First-principles data

Compound  Space group  System  Functional  Remark  Result
tetragonal C₂La₂Mo  P4₂/mnm  -  r2SCAN meta-GGA  metallic, and in good metals electrons carry most of the heat  bulk over shear modulus 1.93; longitudinal sound speed 5.15 km/s; transverse sound speed 2.85 km/s; mean sound speed 3.18 km/s; Debye temperature 359 K; minimum lattice thermal conductivity 0.87 W/(m K)
ZnO(112̄0) (P6₃mc) with a Re(101̄1) (P6₃/mmc) overlayer  -  -  r2SCAN+rVV10  -  shortest distance across 1.98 Å; interface dipole 0.477 eV
orthorhombic MnO₄Sn  Cmmm  -  r2SCAN+U  -  mean on site force constant (Mn) 405 N/m; mean on site force constant (Sn) 436 N/m; mean on site force constant (O) 246 N/m
cubic IrMoNbZr  F4̄3m  -  r2SCAN meta-GGA  -  formation energy -0.5 eV/atom
cubic Cl₆Cs₂GeMg  Fm3̄m  -  HSE06 hybrid DFT  -  lowest optical phonon at the zone centre (negative if imaginary) 50.38 cm⁻¹
tetragonal CdO₃Ti  I4/mcm  -  TASK  doubtful  hole mass (harmonic mean over directions) 1.933 m_e
tetragonal CoRuScTi  P4mm  -  r2SCAN meta-GGA  -  interband ε2 (3 eV) 25; interband ε2 (5 eV) 12
orthorhombic S₂Sc₂Te  Immm  calculated at 300 K  r2SCAN+rVV10  -  frequency below which heat is carried (50%) 63 cm-1; frequency below which heat is carried (90%) 183 cm-1
hexagonal La₂O₉Se₃  P6₃/m  temperature: 300  Boltzmann equation in PET-MAD, on a structure that the potential relaxed and DFT didn't  -  mean width of the phonons, as a share of their frequency, at 300 K by the Boltzmann equation in a learned potential 9.08 %
InSe(0001) (P6̄m2) with a LaRh₂(111) (Fd3̄m) overlayer  -  -  r2SCAN+rVV10  this method failed a lab check: work of separation  work of separation 1.30 J/m²
(001) MnP-type IrSi surface  -  -  r2SCAN meta-GGA  -  surface energy 2.4 J/m2
monoclinic BaCa₂Cl₈Pb  P2/m  -  r2SCAN+rVV10  -  computed band gap 4.7 eV
monoclinic LaNi₈P₂  C2/m  -  r2SCAN meta-GGA  -  volume 12 Å³/atom
orthorhombic CsDyS₄Si  P2₁2₁2₁  -  r2SCAN+rVV10  -  distance to the next valence band 0.00 eV
triclinic C₂₂H₂₄O₁₆Sm₂  P1̄  -  r2SCAN+rVV10  -  hole mass (at 2° from a) 5.8 m_e; hole mass (at 4° from the normal to the ab plane) 26 m_e
ZnMnSiO4  Cmcm  -  r2SCAN+U  -  elastic constant (C44) 52.5 GPa; elastic constant (C55) 35.5 GPa; elastic constant (C66) 45.0 GPa